Calculated properties

[r²SCAN] Zr2Ni3Si [R-3m]: absorption cross section per unit volume of a small sphere in water from 400 to 700 nm = 14 μm²/μm³, absorption cross section per unit volume of a small sphere in water from 700 to 1350 nm = 3.9 μm²/μm³
[r²SCAN] SnRh6Tc [P4/mmm]: absorption cross section per unit volume of a small sphere in water from 400 to 700 nm = 7.4 μm²/μm³, absorption cross section per unit volume of a small sphere in water from 700 to 1350 nm = 2.0 μm²/μm³
[r²SCAN] In3Ir2Zr2Hf [Amm2]: absorption cross section per unit volume of a small sphere in water from 400 to 700 nm = 13 μm²/μm³, absorption cross section per unit volume of a small sphere in water from 700 to 1350 nm = 4.1 μm²/μm³
[r²SCAN] Zn17HfMg [R3m]: absorption cross section per unit volume of a small sphere in water from 400 to 700 nm = 7.9 μm²/μm³, absorption cross section per unit volume of a small sphere in water from 700 to 1350 nm = 3.2 μm²/μm³
[r²SCAN] Mg3Pd4Zn4 [I4/mmm]: absorption cross section per unit volume of a small sphere in water from 400 to 700 nm = 31 μm²/μm³, absorption cross section per unit volume of a small sphere in water from 700 to 1350 nm = 2.0 μm²/μm³
[r²SCAN] ScTi2GaC [P4/mmm]: absorption cross section per unit volume of a small sphere in water from 400 to 700 nm = 9.9 μm²/μm³, absorption cross section per unit volume of a small sphere in water from 700 to 1350 nm = 3.5 μm²/μm³
[r²SCAN] RuTmB2 [Pnma]: absorption cross section per unit volume of a small sphere in water from 400 to 700 nm = 13 μm²/μm³, absorption cross section per unit volume of a small sphere in water from 700 to 1350 nm = 4.5 μm²/μm³
[r²SCAN] Au2Ni3Ba [P6/mmm]: absorption cross section per unit volume of a small sphere in water from 400 to 700 nm = 18 μm²/μm³, absorption cross section per unit volume of a small sphere in water from 700 to 1350 nm = 5.4 μm²/μm³
[r²SCAN] MnSc2Si3 [P6_3/mmc]: absorption cross section per unit volume of a small sphere in water from 400 to 700 nm = 12 μm²/μm³, absorption cross section per unit volume of a small sphere in water from 700 to 1350 nm = 6.5 μm²/μm³
[r²SCAN] Pt2RhCoLa6 [R3]: absorption cross section per unit volume of a small sphere in water from 400 to 700 nm = 19 μm²/μm³, absorption cross section per unit volume of a small sphere in water from 700 to 1350 nm = 5.5 μm²/μm³
[r2SCAN+rVV10] Bi9I2 [P21/m]: absorption cross section per unit volume of a small sphere in water from 400 to 700 nm = 8.2 μm²/μm³, absorption cross section per unit volume of a small sphere in water from 700 to 1350 nm = 3.2 μm²/μm³
[r²SCAN] Ni2La2Ge [C2/c]: absorption cross section per unit volume of a small sphere in water from 400 to 700 nm = 12 μm²/μm³, absorption cross section per unit volume of a small sphere in water from 700 to 1350 nm = 4.5 μm²/μm³
[r²SCAN] Sr4Cu2Zn3 [C2/m]: absorption cross section per unit volume of a small sphere in water from 400 to 700 nm = 36 μm²/μm³, absorption cross section per unit volume of a small sphere in water from 700 to 1350 nm = 5.3 μm²/μm³
[r²SCAN] CuRh2Sc3 [P4/mmm]: absorption cross section per unit volume of a small sphere in water from 400 to 700 nm = 24 μm²/μm³, absorption cross section per unit volume of a small sphere in water from 700 to 1350 nm = 6.0 μm²/μm³
[r²SCAN] SnIn2Zr9 [P4/mmm]: absorption cross section per unit volume of a small sphere in water from 400 to 700 nm = 16 μm²/μm³, absorption cross section per unit volume of a small sphere in water from 700 to 1350 nm = 4.6 μm²/μm³
[r²SCAN] Sn2Cu9Sc [R-3m]: absorption cross section per unit volume of a small sphere in water from 400 to 700 nm = 15 μm²/μm³, absorption cross section per unit volume of a small sphere in water from 700 to 1350 nm = 3.0 μm²/μm³
[r²SCAN] SnIn3Ba2 [Pmm2]: absorption cross section per unit volume of a small sphere in water from 400 to 700 nm = 14 μm²/μm³, absorption cross section per unit volume of a small sphere in water from 700 to 1350 nm = 4.7 μm²/μm³
[r²SCAN] Gd3N2S [P-3m1]: absorption cross section per unit volume of a small sphere in water from 400 to 700 nm = 9.4 μm²/μm³, absorption cross section per unit volume of a small sphere in water from 700 to 1350 nm = 22 μm²/μm³
[r2SCAN+U] PtCoBiO6 [P-31c]: absorption cross section per unit volume of a small sphere in water from 400 to 700 nm = 11 μm²/μm³, absorption cross section per unit volume of a small sphere in water from 700 to 1350 nm = 15 μm²/μm³
[r²SCAN] GaZn4Ag4 [I4/mmm]: absorption cross section per unit volume of a small sphere in water from 400 to 700 nm = 11 μm²/μm³, absorption cross section per unit volume of a small sphere in water from 700 to 1350 nm = 2.0 μm²/μm³
[r²SCAN] Al5CuY3 [P-62m]: absorption cross section per unit volume of a small sphere in water from 400 to 700 nm = 14 μm²/μm³, absorption cross section per unit volume of a small sphere in water from 700 to 1350 nm = 4.6 μm²/μm³
[r²SCAN] Pb2P3O10 [Cm]: absorption cross section per unit volume of a small sphere in water from 400 to 700 nm = 5.0 μm²/μm³, absorption cross section per unit volume of a small sphere in water from 700 to 1350 nm = 7.7 μm²/μm³
[r²SCAN] NiSnSe [Pca21]: absorption cross section per unit volume of a small sphere in water from 400 to 700 nm = 10 μm²/μm³, absorption cross section per unit volume of a small sphere in water from 700 to 1350 nm = 2.5 μm²/μm³
[r²SCAN] Pd3La2As [Fmmm]: absorption cross section per unit volume of a small sphere in water from 400 to 700 nm = 16 μm²/μm³, absorption cross section per unit volume of a small sphere in water from 700 to 1350 nm = 5.7 μm²/μm³
[r2SCAN+rVV10] AgCuBaSb2 [P4/nmm]: absorption cross section per unit volume of a small sphere in water from 400 to 700 nm = 13 μm²/μm³, absorption cross section per unit volume of a small sphere in water from 700 to 1350 nm = 11 μm²/μm³
[r²SCAN] InAgYLa [F-43m]: absorption cross section per unit volume of a small sphere in water from 400 to 700 nm = 19 μm²/μm³, absorption cross section per unit volume of a small sphere in water from 700 to 1350 nm = 6.1 μm²/μm³
[r²SCAN] Zr3Ni6Zn2 [Im-3m]: absorption cross section per unit volume of a small sphere in water from 400 to 700 nm = 14 μm²/μm³, absorption cross section per unit volume of a small sphere in water from 700 to 1350 nm = 3.7 μm²/μm³
[r²SCAN] AlCu5 [P-62m]: absorption cross section per unit volume of a small sphere in water from 400 to 700 nm = 24 μm²/μm³, absorption cross section per unit volume of a small sphere in water from 700 to 1350 nm = 2.4 μm²/μm³
[r²SCAN] Ta7B4C4 [Immm]: absorption cross section per unit volume of a small sphere in water from 400 to 700 nm = 11 μm²/μm³, absorption cross section per unit volume of a small sphere in water from 700 to 1350 nm = 4.9 μm²/μm³
[r2SCAN+rVV10] SnAs2Te4 [Cmcm]: absorption cross section per unit volume of a small sphere in water from 400 to 700 nm = 8.6 μm²/μm³, absorption cross section per unit volume of a small sphere in water from 700 to 1350 nm = 1.8 μm²/μm³
[r²SCAN] Tc2Dy [P6_3/mmc]: absorption cross section per unit volume of a small sphere in water from 400 to 700 nm = 11 μm²/μm³, absorption cross section per unit volume of a small sphere in water from 700 to 1350 nm = 3.1 μm²/μm³
[r²SCAN] ordered Hf2In2.5Al0.5 [P4/m]: absorption cross section per unit volume of a small sphere in water from 400 to 700 nm = 11 μm²/μm³, absorption cross section per unit volume of a small sphere in water from 700 to 1350 nm = 5.2 μm²/μm³